Simulation summary

[r2SCAN+U] CrDyO4 (space group I4122): effective density of states for holes at room temperature = 6e+20 cm^-3, valence-band separation Ev1 − Ev2 within the VBM spin channel = 0.00 eV, ΔE to VB top of opposite spin = 2.10 eV
[r2SCAN meta-GGA] Li2Tl2US4 (space group C2/m): effective density of states for holes at room temperature = 8.7e+19 cm^-3, valence-band separation Ev1 − Ev2 within the VBM spin channel = 0.44 eV, ΔE to VB top of opposite spin = 1.29 eV
[r2SCAN+U] CaCrP2O8 (space group P-3): effective density of states for holes at room temperature = 6.3e+20 cm^-3, valence-band separation Ev1 − Ev2 within the VBM spin channel = 0.00 eV, ΔE to VB top of opposite spin = 0.21 eV
[r2SCAN meta-GGA] Mo2GdTlO8 (space group P-3m1): effective density of states for holes at room temperature = 7.4e+19 cm^-3, valence-band separation Ev1 − Ev2 within the VBM spin channel = 0.27 eV, ΔE to VB top of opposite spin = 0.07 eV
[r2SCAN+U] Cr2YLaO8 (space group I-4m2): effective density of states for holes at room temperature = 9.5e+20 cm^-3, valence-band separation Ev1 − Ev2 within the VBM spin channel = 0.03 eV, ΔE to VB top of opposite spin = 2.18 eV
[r2SCAN meta-GGA] Ba3BiPu2O9 (space group P-3m1): effective density of states for holes at room temperature = 5.2e+20 cm^-3, valence-band separation Ev1 − Ev2 within the VBM spin channel = 0.10 eV, ΔE to VB top of opposite spin = 0.47 eV
[r2SCAN+U+rVV10] RbScTiBr6 (space group C2/c): effective density of states for holes at room temperature = 7e+20 cm^-3, valence-band separation Ev1 − Ev2 within the VBM spin channel = 0.00 eV, ΔE to VB top of opposite spin = 2.37 eV
[r2SCAN+U] HfMnLi4O6 (space group C2): effective density of states for holes at room temperature = 2.6e+20 cm^-3, valence-band separation Ev1 − Ev2 within the VBM spin channel = 0.02 eV, ΔE to VB top of opposite spin = 0.08 eV
[r2SCAN+rVV10] CuLuEuTe3 (space group Cmcm): effective density of states for holes at room temperature = 4.1e+20 cm^-3, valence-band separation Ev1 − Ev2 within the VBM spin channel = 0.00 eV, ΔE to VB top of opposite spin = 0.55 eV
[r2SCAN+U] BaSrCrSnO6 (space group F-43m): effective density of states for holes at room temperature = 1.9e+20 cm^-3, valence-band separation Ev1 − Ev2 within the VBM spin channel = 0.37 eV, ΔE to VB top of opposite spin = 0.44 eV
[r2SCAN+U+rVV10] TiMnTlCl6 (space group Cc): effective density of states for holes at room temperature = 5.3e+20 cm^-3, valence-band separation Ev1 − Ev2 within the VBM spin channel = 0.00 eV, ΔE to VB top of opposite spin = 0.96 eV
[r2SCAN+U] ZnNiMoO9P2 (space group Pnma): effective density of states for holes at room temperature = 1.2e+20 cm^-3, valence-band separation Ev1 − Ev2 within the VBM spin channel = 0.00 eV, ΔE to VB top of opposite spin = 1.53 eV